Q: What does DFT-r2SCAN give for Bi2O5Ru (P21/c) (remark: has imaginary modes; may be too low, without LO-TO splitting)?
A: The highest lattice vibrational frequency is 698 1/cm.

Q: What does SevenNet-0 (machine-learned potential) give for Y2W (I4/mmm) (at 4 GPa)?
A: The minimum optical phonon frequency ω_min at the Γ point (imaginary modes negative) is 71.39 1/cm.

Q: What does DFT-r2SCAN give for ScWN3 (P21/m)?
A: The EFG tensor eigenvalue Vzz for Sc is 2.64 ×10²¹ V/m², the asymmetry parameter of the electric field gradient at Sc is 0.48, the magnitude of the Sc quadrupole coupling constant is 14.1 MHz, the highest pure quadrupole resonance frequency of scandium is 2.94 MHz, the EFG tensor eigenvalue Vzz for W is -12.4 ×10²¹ V/m² and the asymmetry parameter of the electric field gradient at W is 0.39.

Task: estimate the DFT-r2SCAN result for As3La2Ni4Pt (P-4m2).
Answer: EFG tensor eigenvalue Vzz for La 1.36 ×10²¹ V/m², asymmetry parameter of the electric field gradient at La 0.17, magnitude of the La quadrupole coupling constant 6.78 MHz and highest pure quadrupole resonance frequency of lanthanum 1.45 MHz

Q: What does PET-OMat-S (machine-learned potential) give for Ca2CuGe2 (C2/m) (ε_[100] = -1%, uniaxial)?
A: The elastic strain energy is 0.534 meV/atom and the uniaxial tensile stress (negative in compression) is -0.788 GPa.

Q: What does DFT-r2SCAN give for a neutral Cd vacancy in As2CdSr2 (Cmc21) (Cd-rich conditions)?
A: The energy of formation is 2.28 eV.

Task: estimate the r2SCAN+rVV10 shifted to the HSE06 gap result for Br10NiY6 (P-1).
Answer: refractive index n for 589 nm light polarised at 45° to the c axis 1.57, RI at 589 nm (vibration direction 42° from a) 1.79 and principal refractive index at 589 nm (30° from b) 1.75

Task: estimate the r2SCAN with HSE06 band edges result for S on F's site in LiAsF6 (R-3) (in the growth that favours it most) (remark: further charges may be stable).
Answer: E_form (EF at midgap) 2.62 eV